| crystal | symmetry | functional | total spin moment [μB per formula unit] |
|---|---|---|---|
| K2AgAuS2 | Pmma | DFT (r2SCAN) | 0.00 |